First-principles data

When Gd₂MgPtO₆ in P2₁/c is calculated with r²SCAN, the unit cell volume (Z = 2) is 235.0 Å³. We ran MACE-MPA-0 (machine-learned potential) on Ba₃HfTi₂O₉ in P4mm and found that its unit-cell volume is 206.5 Å³ and its number of formula units Z is 1. When monoclinic AgSbS₂ in C2/c is calculated with PET-OMAD-S (machine-learned potential), the conventional cell volume (Z = 8) is 708.1 Å³. We ran r²SCAN on LiLu₂AgMg₈S₁₂ in Pm and found that its unit cell volume (Z = 1) is 457.9 Å³. When CaMgAsCl in R3̄m is calculated with SCAN+rVV10, the volume of the conventional unit cell (hexagonal axes, 24 atoms) is 582.7 Å³. We ran GGA-PBEsol on MgZnS₂ in P3m1 and found that its unit cell volume (4 atoms) is 83.46 Å³. We ran GGA-PBE on Al3Ga3WO12 in R3 and found that its unit cell volume (hexagonal axes, Z = 3) is 559.3 Å³. When Li2Ba2BiSb in Imma is calculated with HSE, the unit-cell volume is 760.4 Å³ and the number of formula units Z is 4. We ran r²SCAN on BaMgAu in P6̄2m and found that its unit cell volume is 265.4 Å³ and its number of atoms in the cell is 9. When chalcopyrite CdSiAs₂ is calculated with LDA, the volume of the unit cell (Z = 4) is 371.5 Å³. We ran GGA-PBE on VN in P6̄2m and found that its unit cell volume is 56.08 Å³, its number of atoms in the cell is 6 and its volume per atom is 9.347 Å³. When O in Cmme is calculated with HSE06+D3, the unit-cell volume is 101.7 Å³, the number of atoms in the cell is 8 and the volume per atom is 12.71 Å³.